Computed values

formula; space group; method; result
VO₂(M2); -; r²SCAN+U; "cell volume V 237.1 Å³; number of formula units Z 8"
hexagonal Y₃CuAl₃Si₂; P6̄2m; r2SCAN; unit cell volume (Z = 1) 172.2 Å³
rhombohedral Pb₄SrTe₅; R3̄m; PET-MAD-S 1.6 (machine-learned potential); volume of the conventional unit cell (hexagonal axes, 30 atoms) 1066 Å³
monoclinic FeCo₂InGa₃; C2/m; SevenNet-l3i5 (machine-learned potential); "unit cell volume 202.0 Å³; number of atoms in the cell 14"
NaInO2; R3m; r2SCAN; unit cell volume (hexagonal axes, Z = 3) 152.3 Å³
tetragonal Li₄OBr₂; I4/mmm; LAK; unit cell volume (Z = 2) 215.3 Å³
cubic SiGe₃C₄; P4̄3m; PBEsol; "unit cell volume 91.84 Å³; number of formula units Z 1; volume per atom 11.48 Å³"
tetragonal Fe₅OsBe₄Si₆; P4/mmm; PBEsol; "unit cell volume 161.3 Å³; number of formula units Z 1"